According to r2SCAN+rVV10, SrAg3Sb2 in C2/m has a states at the Fermi level of 0.25 per eV per atom.
According to r2SCAN meta-GGA, MgNi2Ge2 in I4/mmm has a states at the Fermi level of 0.52 per eV per atom.
At the r2SCAN meta-GGA level, AcAu3Si in I4mm shows a states at the Fermi level of 0.45 per eV per atom.
At the r2SCAN+rVV10 level, MgBi2 in C2/m shows a states at the Fermi level of 0.39 per eV per atom.
According to r2SCAN meta-GGA, HfTiAuN in Cmcm has a states at the Fermi level of 0.28 per eV per atom.
At the r2SCAN meta-GGA level, Rh2PtBi4 in Fdd2 shows a states at the Fermi level of 0.67 per eV per atom.
At the r2SCAN meta-GGA level, CaYNi2In4 in Amm2 shows a states at the Fermi level of 0.46 per eV per atom.
According to r2SCAN meta-GGA, Mn6RuIr in P4/m has a states at the Fermi level of 0.60 per eV per atom.
According to r2SCAN meta-GGA, Au5Zn4Bi in P4/mmm has a states at the Fermi level of 0.25 per eV per atom.
According to r2SCAN meta-GGA, SrAg4Au2 in Cmmm has a states at the Fermi level of 0.31 per eV per atom.
According to r2SCAN meta-GGA, CaNi2Cu3 in P6/mmm has a states at the Fermi level of 0.45 per eV per atom.
At the r2SCAN+rVV10 level, SbAs2P in R3m shows a states at the Fermi level of 0.087 per eV per atom.
At the r2SCAN meta-GGA level, Ni2Zn5 in P4/mbm shows a states at the Fermi level of 0.37 per eV per atom.
According to r2SCAN+rVV10, Cs5As2Br12 in R-3m has a states at the Fermi level of 0.49 per eV per atom.
At the r2SCAN meta-GGA level, Ca2Au4Al3 in Cmce shows a states at the Fermi level of 0.36 per eV per atom.
At the r2SCAN meta-GGA level, Y2Nb3Si4 in P21/c shows a states at the Fermi level of 0.47 per eV per atom.